Computed values

compound & symmetry & case & theory & remark & result \\
\hline
K2SO4 & Pnma & electrons & r2SCAN + SOC & - & thermoelectric power at 900 K and a carrier density of 1e+18 cm⁻³ -552 uV/K; thermoelectric power at 900 K and a carrier density of 1e+19 cm⁻³ -355 uV/K; thermoelectric power at 900 K and a carrier density of 1e+20 cm⁻³ -171 uV/K \\
orthorhombic Zr$_3$WN$_6$ & Cmc2$_1$ & hole carriers & r2SCAN + SOC & - & thermoelectric power at 900 K and a carrier density of 1e+18 cm⁻³ 782 uV/K; thermoelectric power at 900 K and a carrier density of 1e+19 cm⁻³ 584 uV/K; thermoelectric power at 900 K and a carrier density of 1e+20 cm⁻³ 386 uV/K; thermoelectric power at 900 K and a carrier density of 1e+21 cm⁻³ 194 uV/K \\
rhombohedral Y$_6$MoO$_{12}$ & R-3 & conduction-band electrons & r2SCAN + SOC & The electrons are so heavy that they may hop rather than move in bands, which the calculation assumes & thermoelectric power at 900 K and a carrier density of 1e+18 cm⁻³ -805 uV/K; thermoelectric power at 900 K and a carrier density of 1e+19 cm⁻³ -607 uV/K; thermoelectric power at 900 K and a carrier density of 1e+20 cm⁻³ -408 uV/K; thermoelectric power at 900 K and a carrier density of 1e+21 cm⁻³ -208 uV/K \\
tetragonal Y$_2$Si$_3$O$_3$N$_4$ & P-42$_1$m & conduction-band electrons & r2SCAN + SOC & - & thermoelectric power at 900 K and a carrier density of 1e+18 cm⁻³ -600 uV/K; thermoelectric power at 900 K and a carrier density of 1e+19 cm⁻³ -402 uV/K; thermoelectric power at 900 K and a carrier density of 1e+20 cm⁻³ -214 uV/K; thermoelectric power at 900 K and a carrier density of 1e+21 cm⁻³ -82 uV/K \\
Pt2Si & P-62m & holes & HSE06 + SOC & - & thermoelectric power at 900 K and a carrier density of 1e+18 cm⁻³ 21 uV/K; thermoelectric power at 900 K and a carrier density of 1e+19 cm⁻³ 21 uV/K; thermoelectric power at 900 K and a carrier density of 1e+20 cm⁻³ 21 uV/K; thermoelectric power at 900 K and a carrier density of 1e+21 cm⁻³ 20 uV/K \\
monoclinic Zn$_2$AlAsO$_6$ & C2/c & hole carriers & HSE06 + SOC & - & thermoelectric power at 900 K and a carrier density of 1e+18 cm⁻³ 841 uV/K; thermoelectric power at 900 K and a carrier density of 1e+19 cm⁻³ 642 uV/K; thermoelectric power at 900 K and a carrier density of 1e+20 cm⁻³ 444 uV/K; thermoelectric power at 900 K and a carrier density of 1e+21 cm⁻³ 245 uV/K \\
orthorhombic WO$_3$ & P2$_1$2$_1$2$_1$ & hole carriers & HSE06 + SOC & - & thermoelectric power at 900 K and a carrier density of 1e+18 cm⁻³ 846 uV/K; thermoelectric power at 900 K and a carrier density of 1e+19 cm⁻³ 647 uV/K; thermoelectric power at 900 K and a carrier density of 1e+20 cm⁻³ 449 uV/K; thermoelectric power at 900 K and a carrier density of 1e+21 cm⁻³ 255 uV/K \\
defect chalcopyrite HgGa$_2$Se$_4$ & - & hole carriers & r2SCAN + SOC & - & thermoelectric power at 900 K and a carrier density of 1e+18 cm⁻³ 710 uV/K; thermoelectric power at 900 K and a carrier density of 1e+19 cm⁻³ 514 uV/K; thermoelectric power at 900 K and a carrier density of 1e+20 cm⁻³ 324 uV/K; thermoelectric power at 900 K and a carrier density of 1e+21 cm⁻³ 160 uV/K \\
B1 NaI & - & hole carriers & HSE06 + SOC & - & thermoelectric power at 900 K and a carrier density of 1e+18 cm⁻³ 760 uV/K; thermoelectric power at 900 K and a carrier density of 1e+19 cm⁻³ 562 uV/K; thermoelectric power at 900 K and a carrier density of 1e+20 cm⁻³ 365 uV/K; thermoelectric power at 900 K and a carrier density of 1e+21 cm⁻³ 182 uV/K \\
zabuyelite (Li$_2$CO$_3$) & C2/c & conduction-band electrons & HSE06 + SOC & - & thermoelectric power at 900 K and a carrier density of 1e+18 cm⁻³ -734 uV/K; thermoelectric power at 900 K and a carrier density of 1e+19 cm⁻³ -535 uV/K; thermoelectric power at 900 K and a carrier density of 1e+20 cm⁻³ -338 uV/K; thermoelectric power at 900 K and a carrier density of 1e+21 cm⁻³ -150 uV/K \\
orthorhombic La$_3$SbS$_6$ & Cmc2$_1$ & hole carriers & HSE06 + SOC & - & thermoelectric power at 900 K and a carrier density of 1e+18 cm⁻³ 735 uV/K; thermoelectric power at 900 K and a carrier density of 1e+19 cm⁻³ 537 uV/K; thermoelectric power at 900 K and a carrier density of 1e+20 cm⁻³ 338 uV/K; thermoelectric power at 900 K and a carrier density of 1e+21 cm⁻³ 130 uV/K \\
2H-WS$_2$ & P6$_3$/mmc & conduction-band electrons & r2SCAN + SOC & The undoped crystal's own electrons and holes change the coefficient by 10 μV/K or more up to 10¹⁸ per cm³ at 900 K, and the second set's often at heavier doping and lower temperature too. Those values hang on the gap, and on giving electrons and holes the same relaxation time. r2SCAN usually makes a gap too narrow. HSE06 gives these bands a gap of 1.51 eV & thermoelectric power at 900 K and a carrier density of 1e+18 cm⁻³ -705 uV/K; thermoelectric power at 900 K and a carrier density of 1e+19 cm⁻³ -544 uV/K; thermoelectric power at 900 K and a carrier density of 1e+20 cm⁻³ -348 uV/K; thermoelectric power at 900 K and a carrier density of 1e+21 cm⁻³ -166 uV/K \\
cubic Dy$_2$O$_3$ & - & hole carriers & r2SCAN + SOC & The holes are so heavy that they may hop rather than move in bands, which the calculation assumes & thermoelectric power at 900 K and a carrier density of 1e+18 cm⁻³ 846 uV/K; thermoelectric power at 900 K and a carrier density of 1e+19 cm⁻³ 648 uV/K; thermoelectric power at 900 K and a carrier density of 1e+20 cm⁻³ 449 uV/K; thermoelectric power at 900 K and a carrier density of 1e+21 cm⁻³ 252 uV/K \\
luzonite-type In3GaAs4 & P-43m & holes & r2SCAN + SOC & The undoped crystal's own electrons and holes change the coefficient by 10 μV/K or more up to 10¹⁸ per cm³ at 300 K, up to 10¹⁹ at 600 K and up to 10¹⁹ at 900 K, and the second set's often at heavier doping and lower temperature too. Those values, of which some even have their sign reversed, hang on the gap, and on giving electrons and holes the same relaxation time. r2SCAN usually makes a gap too narrow. HSE06 gives these bands a gap of 0.48 eV & thermoelectric power at 900 K and a carrier density of 1e+18 cm⁻³ -79 uV/K; thermoelectric power at 900 K and a carrier density of 1e+19 cm⁻³ 176 uV/K; thermoelectric power at 900 K and a carrier density of 1e+20 cm⁻³ 251 uV/K; thermoelectric power at 900 K and a carrier density of 1e+21 cm⁻³ 113 uV/K \\
stillwellite-type SrBAsO$_5$ & - & conduction-band electrons & HSE06 + SOC & - & thermoelectric power at 900 K and a carrier density of 1e+18 cm⁻³ -551 uV/K; thermoelectric power at 900 K and a carrier density of 1e+19 cm⁻³ -354 uV/K; thermoelectric power at 900 K and a carrier density of 1e+20 cm⁻³ -170 uV/K \\
W3MoSe8 & P-6m2 & holes & r2SCAN + SOC & The undoped crystal's own electrons and holes change the coefficient by 10 μV/K or more up to 10¹⁸ per cm³ at 900 K, and the second set's often at heavier doping and lower temperature too. Those values hang on the gap, and on giving electrons and holes the same relaxation time. r2SCAN usually makes a gap too narrow. HSE06 gives these bands a gap of 1.31 eV & thermoelectric power at 900 K and a carrier density of 1e+18 cm⁻³ 478 uV/K; thermoelectric power at 900 K and a carrier density of 1e+19 cm⁻³ 464 uV/K; thermoelectric power at 900 K and a carrier density of 1e+20 cm⁻³ 273 uV/K; thermoelectric power at 900 K and a carrier density of 1e+21 cm⁻³ 102 uV/K \\